Computed values

vdW-DF-cx gives tetragonal TiRh a total magnetic moment per atom of 0.0 μB per atom. r2SCAN+U gives Li2MnOF3 in P41 a total magnetic moment per atom of 0.6 μB per atom. r2SCAN+rVV10 gives CoTaTe3 in P21/m a total magnetic moment per atom of 0.0 μB per atom. r2SCAN+rVV10 predicts that FrGdCdSe3 in Cmcm has a total magnetic moment per atom of 0.0 μB per atom. r2SCAN+U gives CsCo(SO4)2 in P-1 a total magnetic moment per atom of 0.0 μB per atom. DFT-r2SCAN gives γ-MnSe a total magnetic moment per atom of 0.0 μB per atom. DFT-r2SCAN gives BaCd2O3 in Immm a total magnetic moment per atom of 0.0 μB per atom. EV93 gives TiNbO4 in I-4m2 (fixed HfNbO4 cell) a total magnetic moment per atom of 0.1 μB per atom. DFT-HSE06 predicts that a (11-20) film of Ti2GaN (about 9 Å thick (on the ordered crystal's own axes), with Fe for the outermost Ti) has a total magnetic moment per atom of 0.4 μB per atom. DFT-r2SCAN predicts that Zr3Mo2Co2Si2 in P4/nmm has a total magnetic moment per atom of 0.0 μB per atom. DFT-PBEsol predicts that InMn2Rh3 in P4/mmm (ε = +1.6% along [001], all other strain components zero) has a total magnetic moment per atom of 1.4 μB per atom. DFT-r2SCAN predicts that Zr4TiZn in P4/mmm has a total magnetic moment per atom of 0.0 μB per atom. r2SCAN+U predicts that CaNpTiO6 in P-31c has a total magnetic moment per atom of 0.1 μB per atom. r2SCAN+rVV10 gives Na2Ce2USe6 in C2/m a total magnetic moment per atom of 0.2 μB per atom. DFT-r2SCAN gives ScNiRhPd in Pmmm a total magnetic moment per atom of 0.3 μB per atom. DFT-PBEsol gives Fe3Ni4Ga in P4/mmm a total magnetic moment per atom of 1.2 μB per atom.